DFT results

With r²SCAN, we obtain for pyrite-type osmium ditelluride a density of states at the Fermi level of 0.015 per eV per atom.

Calculations on Sr₂CaPd₄As₃ (strontium calcium palladium arsenide) [No. 115] with r²SCAN yield a λ at the reflectance dip of 530 nm and a dip reflectivity R_dip of 36 %.

With r²SCAN, we obtain for LaCo2Cu [R3m] an absolute value of eQV_zz/h at the copper nucleus of 32.8 MHz and a highest nuclear quadrupole resonance frequency of copper of 16.4 MHz.

With r2SCAN+rVV10, we obtain for As₃Ge₂Sn [No. 12] (at 300 kelvin) an intragrain lattice thermal conductivity along a for a grain size of 100 nm of 1.8 W/m-K, a lattice thermal conductivity along the b axis within a single 100 nm grain of 11 W/m-K and a phonon thermal conductivity in the c direction inside one 100 nm grain of 2.4 W/m-K.

With r2SCAN+rVV10, we obtain for Au(001) in contact with Nb-terminated aluminium diboride-structured NbB₂(0001) an interfacial work of separation of 3.94 J/m², a Wad (capped at 2γ_metal) of 2.79 J/m², a wetting angle of 0 ° and an interlayer distance at the interface of 2.17 Å.

With vdW-DF-cx, we obtain for NdAl₂Ge₂ (neodymium aluminum germanide) [No. 164] a density of 5.32 g/cc, an energy above the convex hull of competing phases of -8 meV/atom and a N(EF) of 0.33 per eV per atom.

With r²SCAN, we obtain for MgSc₂HfO₆ (magnesium scandium hafnium oxide) [No. 146] a V/N of 11.6 Å3/atom.

With r2SCAN+U, we obtain for the (11-20) surface plane of Ba₆Ni₅O₁₅ (barium nickel oxide) [No. 155] (terminated by 2 Ba over BaO₂, from the bulk band edges) a CBM depth below vacuum of 1.79 eV.